Computed values

When Mn2HgPb (space group P4/mmm, #123) is calculated with PET-OMat-S (machine-learned potential) (remark: not the ground state), the unit cell volume (Z = 1) is 81.69 Å³ and the volume per atom is 20.42 Å³.
When cobalt distannide (CoSn2) (space group I4/mcm, #140) is calculated with hybrid DFT (HSE06), the unit cell volume is 212.4 Å³ and the number of atoms in the cell is 12.